DFT results

formula  space group  system  functional  remark  result
Au4In4Sn3Sb  P1  neutral In vacancy (next to 4 Au, 3 In and 3 Sn), 36-atom cell  r²SCAN  -  density of states within about 0.4 eV of the Fermi level 0.365 states/eV per atom
W2HfS2Se4  P3m1  -  r2SCAN+D3(BJ)  -  volume 21.4 Å³ per atom
LaIrO4  P2_1/c  -  r²SCAN  has imaginary modes; without LO-TO splitting  highest zone-center phonon frequency 689 cm⁻¹
Mg4Pt2PdZn  R-3m  -  HISS  -  calculated band gap 0.00 eV
Be3B14  R3m  (0001) facet  r²SCAN  -  surface energy 1.63 J/m²
Au2GeS3  Cmc2_1  -  HSE  -  electronic permittivity 6.22; refractive index 2.49; birefringence 0.349; reflectance below the gap 0.183; electronic polarisability 21.0 Å³ per formula unit
BaRh4Sn6  I-42m  -  r²SCAN  -  formation energy -0.57 eV per atom
VNi2Ga/ZnO(0001) stack  -  -  r²SCAN  -  interface energy 0.09 J/m²
ZrSnS3  Pnma  S_Sn, in the growth that favours it most  r2SCAN+rVV10 with HSE06 band edges  further charges may be stable  formation energy with Fermi level in mid gap 2.11 eV
La8P3Se4F  R-3m  -  r2SCAN+rVV10  -  field gradient Vzz (P) -0.60 ×10²¹ V/m²; field gradient's asymmetry (P) 0.66; field gradient Vzz (F) 0.09 ×10²¹ V/m²; field gradient's asymmetry (F) 0.00
Sc3Ag  Imma  -  r²SCAN  -  states at the Fermi level per eV per atom of its element (Sc 3d) 0.35; states at the Fermi level per eV per atom of its element (Ag 4d) 0.027
Au8GaSi2  C2/m  -  r²SCAN  -  unscreened plasma energy of free electrons 4.75 eV; least unscreened plasma energy over polarisations 4.10 eV; plasmonic quality −ε1/ε2 at 633 nm 1.0; sunlight absorbed by an opaque piece 27 %; daylight through a 10 nm film 23 %; width of hyperbolic range 0.00 eV